DFT results

With r2SCAN+U, we obtain for trigonal CsNiGaF6 in No. 149 an effective mass of electrons of 31.00 m_e.
With BLYP, we obtain for Ba4CaO5 in I4/m (remark: doubtful) an effective mass of electrons of 0.57 m_e.
Calculations on trigonal KMgBiI6 in No. 149 with DFT-PBEsol yield an effective mass of electrons of 0.91 m_e.
Calculations on AgTcO4Br in C2/m with DFT (r2SCAN) yield an effective mass of electrons of 2.30 m_e.
With DFT (r2SCAN), we obtain for orthorhombic Ba3MoN4 in No. 61 an effective mass of electrons of 1.00 m_e.
Calculations on Na3Mn2US6 in C2/m with DFT (r2SCAN) yield an effective mass of electrons of 8.80 m_e.
Calculations on trigonal CsLaTe2O8 in No. 164 with DFT (r2SCAN) yield an effective mass of electrons of 0.73 m_e.
Calculations on tetragonal TlNaS in No. 129 with rSCAN yield an effective mass of electrons of 0.29 m_e.
Calculations on monoclinic K2NaPmBr6 in No. 14 with r2SCAN+rVV10 yield an effective mass of electrons of 9.30 m_e.
Calculations on rhombohedral RbIrS2 in No. 160 with DFT (r2SCAN) yield an effective mass of electrons of 0.47 m_e.
With r2SCAN+rVV10, we obtain for K2NbI4Br2 in C2/m an effective mass of electrons of 2.10 m_e.
With DFT-PBEsol, we obtain for orthorhombic YS2 in No. 71 (remark: doubtful: two programs disagree under PBEsol) an effective mass of electrons of 0.53 m_e.
With r2SCAN+rVV10, we obtain for rhombohedral K3La3SnS8 in No. 166 an effective mass of electrons of 0.44 m_e.
With r2SCAN+D3(BJ), we obtain for monoclinic SbSe2 in No. 12 (+2% biaxial strain in (001), no Poisson relaxation) (remark: doubtful) an effective mass of electrons of 0.24 m_e.
Calculations on K2Fe(PO4)2 in P-3 with r2SCAN+U yield an effective mass of electrons of 13.00 m_e.
With DFT (r2SCAN), we obtain for tetragonal KLi2AsS4 in No. 121 an effective mass of electrons of 0.64 m_e.
With r2SCAN+D3(BJ)-ATM, we obtain for Zr2S3Se in C2/m (remark: doubtful) an effective mass of electrons of 0.51 m_e.
Calculations on orthorhombic Cu3NbSe2S2 in No. 35 with DFT (r2SCAN) yield an effective mass of electrons of 1.20 m_e.
Calculations on monoclinic Rb3La2PuSe6 in No. 12 with r2SCAN+rVV10 yield an effective mass of electrons of 28.00 m_e.
With r2SCAN+rVV10, we obtain for tetragonal Sr2CaCl6 in No. 136 an effective mass of electrons of 0.49 m_e.
Calculations on orthorhombic CsCuAlF6 in No. 74 with DFT (r2SCAN) yield an effective mass of electrons of 21.00 m_e.
With DFT (r2SCAN), we obtain for tetragonal AgBiF4 in No. 109 an effective mass of electrons of 2.30 m_e.
With DFT-PBEsol, we obtain for β-Si3N4 in No. 176 an effective mass of electrons of 0.49 m_e. Experiment gives Si3N4 (amorphous) an electron mass of 0.5 m_e (film, approximate value).
With DFT-PBEsol, we obtain for rhombohedral Rb2InBiCl6 in No. 146 an effective mass of electrons of 0.59 m_e.
Calculations on orthorhombic CaLaCuS3 in No. 62 with DFT (r2SCAN) yield an effective mass of electrons of 1.10 m_e.
Calculations on CsNa2MoF6 in P21/c with r2SCAN+U yield an effective mass of electrons of 0.58 m_e.
Calculations on BaBi2Nb2O9 in Cmc21 with DFT (r2SCAN) yield an effective mass of electrons of 0.87 m_e.
Calculations on triclinic C16H10ZnN4O2 in No. 2 ([100] axis strained uniaxially by -2.4%) with r2SCAN+D3(BJ) (remark: doubtful: the cell isn't fully relaxed) yield an effective mass of electrons of 6.43 m_e.
With DFT (r2SCAN), we obtain for tetragonal CaSiP2 in No. 122 an effective mass of electrons of 0.64 m_e.
With N12, we obtain for monoclinic RbCsAg3AuSb2 in No. 8 an effective mass of electrons of 0.28 m_e.
With r2SCAN+rVV10, we obtain for rhombohedral CsBiZn2Br8 in No. 148 an effective mass of electrons of 0.78 m_e.
Calculations on InC3O6H3 in R3m with HLE16 yield an effective mass of electrons of 0.72 m_e.